Calculated properties

crystal  space group  method  result
orthorhombic GeSi2  Imm2  GFN1-xTB (tight binding)  volume per atom 22.7 Å3/atom
orthorhombic F4PuRb  Pnma  r2SCAN+U  abs(m_spin) on Pu (SOC) 4.23 μ_B
orthorhombic NiSbSe  Pmn21  HSE06 hybrid DFT  maximum absolute local magnetic moment on Ni (atomic-sphere integration) 0.98 μ_B
cubic Ag3NaSe4V  P-43m  HSE06 hybrid DFT  calculated single-spin-channel band gap 2.29 eV